- LaRh$_4$Ga$_6$ (#187): DFT-r2SCAN ħω_p 4.27 eV, Fermi velocity v$_F$ (rms) 5.51 ×10⁵ m/s, ρ·λ 15.6 ×10⁻¹⁶ Ω m², ħω_p,min 3.06 eV, max. plasma freq. 6.00 eV, electrical resistivity times electron mean free path (ρ·λ) for transport along the best axis 8.44 ×10⁻¹⁶ Ω m²
- D019 NbCo$_3$: DFT-r2SCAN ħω_p 2.66 eV, Fermi velocity v$_F$ (rms) 2.39 ×10⁵ m/s, ρ·λ 19.6 ×10⁻¹⁶ Ω m², ħω_p,min 2.57 eV, max. plasma freq. 2.82 eV, electrical resistivity times electron mean free path (ρ·λ) for transport along the best axis 15.9 ×10⁻¹⁶ Ω m²
- Hf$_2$Co$_5$AlB$_2$ (#127): DFT-r2SCAN ħω_p 2.84 eV, Fermi velocity v$_F$ (rms) 3.64 ×10⁵ m/s, ρ·λ 23.5 ×10⁻¹⁶ Ω m², ħω_p,min 1.75 eV, max. plasma freq. 4.26 eV, electrical resistivity times electron mean free path (ρ·λ) for transport along the best axis 11.8 ×10⁻¹⁶ Ω m²
- Sc$_4$B$_3$C$_4$ (#65): DFT-r2SCAN ħω_p 3.49 eV, Fermi velocity v$_F$ (rms) 4.44 ×10⁵ m/s, ρ·λ 20.7 ×10⁻¹⁶ Ω m², ħω_p,min 2.45 eV, max. plasma freq. 4.02 eV, electrical resistivity times electron mean free path (ρ·λ) for transport along the best axis 15.8 ×10⁻¹⁶ Ω m²
- Sc$_3$CoSn (#194): DFT-r2SCAN ħω_p 2.30 eV, Fermi velocity v$_F$ (rms) 4.29 ×10⁵ m/s, ρ·λ 42.1 ×10⁻¹⁶ Ω m², ħω_p,min 1.81 eV, max. plasma freq. 3.05 eV, electrical resistivity times electron mean free path (ρ·λ) for transport along the best axis 25.3 ×10⁻¹⁶ Ω m²
- HfCoAs$_2$ (#129): DFT-r2SCAN ħω_p 4.82 eV, Fermi velocity v$_F$ (rms) 6.73 ×10⁵ m/s, ρ·λ 15.5 ×10⁻¹⁶ Ω m², ħω_p,min 3.48 eV, max. plasma freq. 5.37 eV, electrical resistivity times electron mean free path (ρ·λ) for transport along the best axis 12.9 ×10⁻¹⁶ Ω m²
- Ni$_2$Zn$_3$In (#191): DFT-r2SCAN ħω_p 6.20 eV, Fermi velocity v$_F$ (rms) 6.61 ×10⁵ m/s, ρ·λ 9.23 ×10⁻¹⁶ Ω m², ħω_p,min 5.52 eV, max. plasma freq. 7.37 eV, electrical resistivity times electron mean free path (ρ·λ) for transport along the best axis 7.31 ×10⁻¹⁶ Ω m²
- Zr$_5$CuGe$_3$ (#193): DFT-r2SCAN ħω_p 2.85 eV, Fermi velocity v$_F$ (rms) 2.93 ×10⁵ m/s, ρ·λ 19.4 ×10⁻¹⁶ Ω m², ħω_p,min 1.97 eV, max. plasma freq. 4.07 eV, electrical resistivity times electron mean free path (ρ·λ) for transport along the best axis 10.1 ×10⁻¹⁶ Ω m²